Computed values

Q: What does HSE06 give for the Nb_Zr–Oᵢ center in monoclinic zirconia (space group P2₁/c, monoclinic)?
A: The binding energy (positive if they attract) (Nb_Zr(+1) + O_i(+1) → Nb_Zr–O_i(+2)) is -0.12 eV, the binding energy (positive if they attract) (Nb_Zr(+1) + O_i(-2) → Nb_Zr–O_i(-1)) is 0.52 eV and the binding energy (positive if they attract) (Nb_Zr(0) + O_i(-2) → Nb_Zr–O_i(-2)) is 0.10 eV.

Task: estimate the r2SCAN+rVV10 result for Fm-3m SnTe(111) on R-3m GeSb2Te4(0001).
Answer: work of separation 0.45 J/m² and shortest distance across 3.27 Å

Task: estimate the r2SCAN+rVV10 result for MgCdZn2Te4 (space group I-42m).
Answer: rms displacement at 298 K (Mg, c) 0.127 Å, rms displacement at 298 K (Mg, perpendicular to c) 0.135 Å, rms displacement at 298 K (Cd, c) 0.134 Å, rms displacement at 298 K (Cd, perpendicular to c) 0.143 Å, rms displacement at 298 K (Zn, c) 0.135 Å and rms displacement at 298 K (Zn, perpendicular to c) 0.133 Å

Q: What does HSE06 + SOC give for mobile holes (h⁺) in ordered Mg₀.₂Hg₀.₈Se (space group I-4m2, tetragonal)?
A: The highest power factor over relaxation time (300 K) is 4.8 ×10¹⁰ W/(m K² s), the highest power factor over relaxation time (600 K) is 14 ×10¹⁰ W/(m K² s) and the highest power factor over relaxation time (900 K) is 28 ×10¹⁰ W/(m K² s).

Task: estimate the r2SCAN result for IrNiPu (space group Imma, orthorhombic).
Answer: states at Fermi level with spin-orbit coupling 1.37 per eV per atom

Task: estimate the DD-r2SCANH with spin-orbit coupling result for Ba2GaSbO6 (space group Fm-3m).
Answer: calculated band gap 3.1 eV

Q: What does r2SCAN+rVV10 with HSE06 band edges give for DyNiSb(110) (F-43m) contacted by TbHg(110) (Pm-3m) (remark: this method failed a lab check: a barrier's change between two metals on one substrate; 4f levels left out)?
A: The electron barrier is 0.14 eV and the hole barrier is 0.29 eV.

Q: What does r2SCAN+rVV10 give for a RuAl(110) (Pm-3m)/Lu₂WO₆(001) (P2/c) junction?
A: The shortest distance across is 1.85 Å.

Task: estimate the HSE06 result for Sn₃NaSbTe₅ (space group R3m, rhombohedral).
Answer: calculated band gap 0.3 eV

Task: estimate the r2SCAN+rVV10 result for a Mg(10-11) (P6₃/mmc)/ZrSiO₄(110) (I4₁/amd) junction (remark: this method failed a lab check: work of separation).
Answer: work of separation 1.08 J/m²

Q: What does r2SCAN+rVV10 give for Rb₂GeBr₂Cl₄ (space group I4/mmm, tetragonal)?
A: The energy above hull is 6 meV/atom, the cohesive energy is 3.10 eV/atom and the density is 3.59 g/cm³.

Q: What does r2SCAN give for ZnAgPt₆ (space group P4/mmm, tetragonal)?
A: The permittivity at 633 nm (ε1) is -17 and the permittivity at 633 nm (ε2) is 22.

Task: estimate the r2SCAN result for Ba2EuReO6 (space group I4/m).
Answer: colour CIELAB (L*) 39, colour CIELAB (a*) -2, colour CIELAB (b*) -9 and colour CIELAB (C*) 10

Q: What does r2SCAN+rVV10 give for C₁₄H₁₀Au₂CuN₆ (space group P2₁/c, monoclinic)?
A: The field gradient Vzz (Cu) is -13.4 ×10²¹ V/m², the field gradient's asymmetry (Cu) is 0.29, the quadrupole coupling size (Cu) is 71.2 MHz and the highest NQR line (Cu) is 36.1 MHz.

Q: What does r2SCAN+U and HSE06 give for SnMn₃O₈ (space group P6₃mc, hexagonal) (remark: signs depend on the cell's orientation)?
A: The piezoelectric stress coefficient (e15) is 0.22 C/m², the piezoelectric stress coefficient (e31) is 0.32 C/m² and the piezoelectric stress coefficient (e33) is -0.19 C/m².

Task: estimate the PET-MAD-S 1.6 (machine-learned potential) result for IrMgKCl₆ (space group P312, trigonal).
Answer: bulk modulus 21 GPa